Computed values

NaPSe3 in #2 by PET-OMat-S+D3(BJ) (machine-learned potential) → unit-cell volume 246.2 Å³, number of atoms in the cell 10